DFT results

## TiS in P63/mmc
DFT (r2SCAN) results
superconducting gap Δ: 0.42 meV
relative width of the superconducting gap distribution: 66 %
London penetration depth λ_L: 73 nm
SC coherence length (ξ): 88 nm
γ (with electron-phonon mass enhancement): 6.3 mJ/(K² mol of formula units)
electronic density of states N(E_F) for both spin directions: 0.86 per eV per atom

## Ni4Ca3Si4 in I-43m
DFT (r2SCAN) results
superconducting gap Δ: 0.030 meV
London penetration depth λ_L: 72 nm
SC coherence length (ξ): 1600 nm
γ (with electron-phonon mass enhancement): 23 mJ/(K² mol of formula units)
electronic density of states N(E_F) for both spin directions: 0.64 per eV per atom
plasma frequency ω_p: 3.2 eV

## LaAu3In4 in P4/mmm
DFT (r2SCAN) results
superconducting gap Δ: 0.13 meV
London penetration depth λ_L: 45 nm
SC coherence length (ξ): 790 nm
γ (with electron-phonon mass enhancement): 13 mJ/(K² mol of formula units)
electronic density of states N(E_F) for both spin directions: 0.43 per eV per atom
plasma frequency ω_p: 5.4 eV

## TiHfN2 in P4/mmm
PBEsol + SOC results
superconducting gap Δ: 1.9 meV
relative width of the superconducting gap distribution: 62 %
London penetration depth λ_L: 34 nm
SC coherence length (ξ): 46 nm
γ (with electron-phonon mass enhancement): 6.9 mJ/(K² mol of formula units)
electronic density of states N(E_F) for both spin directions: 0.40 per eV per atom

## GaIrTa in P-62m
DFT (r2SCAN) results
superconducting gap Δ: 0.20 meV
relative width of the superconducting gap distribution: 110 %
London penetration depth λ_L: 76 nm
SC coherence length (ξ): 280 nm
γ (with electron-phonon mass enhancement): 3.7 mJ/(K² mol of formula units)
electronic density of states N(E_F) for both spin directions: 0.34 per eV per atom

## Ni5Ba2Ge4 in C2/m
DFT (r2SCAN) results
superconducting gap Δ: 0.24 meV
relative width of the superconducting gap distribution: 76 %
London penetration depth λ_L: 84 nm
SC coherence length (ξ): 180 nm
γ (with electron-phonon mass enhancement): 24 mJ/(K² mol of formula units)
electronic density of states N(E_F) for both spin directions: 0.57 per eV per atom

## Sc4SbTe3 in I4/mmm
PBEsol + SOC results
superconducting gap Δ: 0.13 meV
relative width of the superconducting gap distribution: 72 %
London penetration depth λ_L: 57 nm
SC coherence length (ξ): 550 nm
γ (with electron-phonon mass enhancement): 17 mJ/(K² mol of formula units)
electronic density of states N(E_F) for both spin directions: 0.61 per eV per atom

## AlGa6Y2 in P-3m1
DFT (r2SCAN) results
superconducting gap Δ: 0.059 meV
London penetration depth λ_L: 50 nm
SC coherence length (ξ): 1900 nm
γ (with electron-phonon mass enhancement): 8.2 mJ/(K² mol of formula units)
electronic density of states N(E_F) for both spin directions: 0.27 per eV per atom
plasma frequency ω_p: 4.7 eV